crystal	functional	remark	result
t-ZrO₂(100) with a SiO₂(001) [P4₁2₁2] overlayer, coincidence cell 3	r2SCAN+rVV10	-	interfacial work of separation 2.51 J m⁻²; shortest nearest-neighbor distance across the interface 1.64 angstrom; interfacial dipole 3.22 eV
C-type Gd₂O₃(110) with a cubic CaF₂(110) overlayer	r2SCAN+rVV10	-	interfacial work of separation 2.02 J m⁻²; shortest nearest-neighbor distance across the interface 2.22 angstrom; interfacial dipole 0.06 eV
Sb(0001) bonded to Ta₃N₅(110)	r2SCAN+rVV10	this method failed its lab check	interfacial work of separation 0.46 J m⁻²; work of adhesion (lesser of the work of separation and twice the metal surface energy) 0.46 J m⁻²; θc 58 deg
anti-ThCr2Si2-type Gd₂BiO₂(001) with a face-centered cubic Pt(100) overlayer, coincidence cell 2	r2SCAN+rVV10	-	interfacial work of separation 4.30 J m⁻²; shortest nearest-neighbor distance across the interface 3.09 angstrom; work function difference (Pt minus Gd₂BiO₂) 1.83 eV
rhombohedral Bi₂Te₂Se(0001) with a cubic TiRu(111) overlayer	r2SCAN+rVV10	this method failed a lab check: work of separation	interfacial work of separation 2.48 J m⁻²
Pm-3m ScRh3(111) on Fm-3m Al(111)	r2SCAN+rVV10	-	interfacial work of separation 4.70 J m⁻²; shortest nearest-neighbor distance across the interface 2.47 angstrom; work function difference (ScRh₃ minus Al) 0.179 eV
P6422 TaSi2(10-10) on P-3m1 AgScSe2(10-10)	r2SCAN+rVV10	this method failed a lab check: work of separation	interfacial work of separation 1.71 J m⁻²
t-ZrO₂(001) with a tetragonal Bi₂O₂Te(112) overlayer	r2SCAN+rVV10	-	interfacial work of separation 0.57 J m⁻²; shortest nearest-neighbor distance across the interface 2.32 angstrom
hexagonal BeO(10-10) with a face-centered cubic Ac(100) overlayer	r2SCAN+rVV10	this method failed a lab check: work of separation	interfacial work of separation 0.86 J m⁻²
F-43m GaP(110) on Pnma YScO3(100)	r2SCAN+rVV10	-	interfacial work of separation 1.41 J m⁻²; shortest nearest-neighbor distance across the interface 1.93 angstrom; interfacial dipole 1.35 eV
tetragonal AlGaAs₂(001) [zincblende (100)] with an oP₁₀-CrB₄(101) overlayer	r2SCAN+rVV10	this method failed a lab check: work of separation	interfacial work of separation 1.62 J m⁻²
tetragonal MgF₂(101) with a tetragonal La₂Pd₂O₅(110) overlayer	r2SCAN+rVV10	-	interfacial work of separation 1.24 J m⁻²; shortest nearest-neighbor distance across the interface 2.01 angstrom; interfacial dipole -1.09 eV
orthorhombic Fe₃Al₂Si₄(001) with a tetragonal Sn(110) overlayer, coincidence cell 2	r2SCAN+rVV10	-	interfacial work of separation 2.47 J m⁻²; shortest nearest-neighbor distance across the interface 2.52 angstrom; work function difference (Sn minus Fe₃Al₂Si₄) 0.477 eV
W(110) bonded to KTaO₃(110)	r2SCAN+rVV10	this method failed a lab check: a work of adhesion's change between two substrates	interfacial work of separation 1.74 J m⁻²; work of adhesion (lesser of the work of separation and twice the metal surface energy) 1.74 J m⁻²; θc 124 deg
hexagonal BN(0001) with a cubic Nb₃Ge(111) overlayer	r2SCAN+rVV10	this method failed a lab check: work of separation	interfacial work of separation 0.686 J m⁻²
Pm-3m Fe4N(100) on R-3m HgIn(01-12)	r2SCAN+rVV10	-	interfacial work of separation 2.51 J m⁻²; shortest nearest-neighbor distance across the interface 2.64 angstrom; work function difference (Fe₄N minus HgIn) 0.810 eV
tetragonal BaCu₂O₂(001) with a Pu2C3-type Y₂C₃(100) overlayer	r2SCAN+rVV10	this method failed a lab check: work of separation	interfacial work of separation 2.32 J m⁻²
B2 TmTl(111) with a MAX-phase Ti₂GaN(0001) overlayer	r2SCAN+rVV10	-	interfacial work of separation 2.92 J m⁻²; shortest nearest-neighbor distance across the interface 2.90 angstrom; work function difference (Ti₂GaN minus TmTl) 0.64 eV
tetragonal Cu₂S(100) with a tetragonal AlInP₂(100) [zincblende (110)] overlayer	r2SCAN+rVV10	-	interfacial work of separation 0.88 J m⁻²; shortest nearest-neighbor distance across the interface 2.29 angstrom; interfacial dipole -0.08 eV
P63/mmc K3As(0001) on R-3c Al2O3(0001)	r2SCAN+rVV10	-	interfacial work of separation 1.17 J m⁻²; shortest nearest-neighbor distance across the interface 2.45 angstrom; interfacial dipole -1.33 eV
tetragonal CuMnAs(001) with an A15 Nb₃Au(100) overlayer	r2SCAN+rVV10	-	interfacial work of separation 4.05 J m⁻²; shortest nearest-neighbor distance across the interface 2.53 angstrom; work function difference (Nb₃Au minus CuMnAs) -0.219 eV
P63/mmc BaAgP(10-10) on F-43m CdTe(100)	r2SCAN+rVV10	-	interfacial work of separation 0.77 J m⁻²; shortest nearest-neighbor distance across the interface 2.59 angstrom; interfacial dipole -0.36 eV
B2 HoHg(110) with a cubic FeRh(110) overlayer	r2SCAN+rVV10	-	interfacial work of separation 3.21 J m⁻²; shortest nearest-neighbor distance across the interface 2.54 angstrom; work function difference (FeRh minus HoHg) 1.07 eV
rhombohedral MgB₉N(0001) with a cubic MgAl₂O₄(111) overlayer	r2SCAN+rVV10	-	interfacial work of separation 3.13 J m⁻²; shortest nearest-neighbor distance across the interface 1.61 angstrom; interfacial dipole -3.60 eV
TaN(10-10) [P-6m2] with a monoclinic TiO(20-1) overlayer	r2SCAN+rVV10	-	interfacial work of separation 3.38 J m⁻²; shortest nearest-neighbor distance across the interface 2.19 angstrom; work function difference (TiO minus TaN) -2.56 eV
Cr(110) on Si2N2O(010) (sinoite structure)	r2SCAN+rVV10	this method failed its lab check	interfacial work of separation 2.97 J m⁻²; work of adhesion (lesser of the work of separation and twice the metal surface energy) 2.97 J m⁻²; θc 93 deg
Pm-3m VTc(110) on Pbam Ca2SnO4(010)	r2SCAN+rVV10	this method failed a lab check: work of separation	interfacial work of separation 3.53 J m⁻²
trigonal Ti₃O(0001) with a hexagonal Mo₂GaC(0001) overlayer	r2SCAN+rVV10	-	interfacial work of separation 5.76 J m⁻²; shortest nearest-neighbor distance across the interface 2.77 angstrom; work function difference (Mo₂GaC minus Ti₃O) 0.16 eV
Al(001) bonded to Zr-ended ZrB₂(0001)	r2SCAN+rVV10	-	interfacial work of separation 3.92 J m⁻²; work of adhesion (lesser of the work of separation and twice the metal surface energy) 2.39 J m⁻²; θc 0 deg; equilibrium interfacial distance d0 2.37 angstrom
trigonal BaSb₂O₆(10-11) with a rhombohedral Ga₂O₃(01-12) overlayer	r2SCAN+rVV10	-	interfacial work of separation 1.52 J m⁻²; shortest nearest-neighbor distance across the interface 1.87 angstrom; interfacial dipole -0.10 eV
cubic InP(110) with a β-Ta₂N(11-2-1) overlayer	r2SCAN+rVV10	this method failed a lab check: work of separation	interfacial work of separation 2.29 J m⁻²
tetragonal BaS₃(101) with a cubic Na₂S(111) overlayer	r2SCAN+rVV10	-	interfacial work of separation 0.387 J m⁻²; shortest nearest-neighbor distance across the interface 2.83 angstrom; interfacial dipole -0.522 eV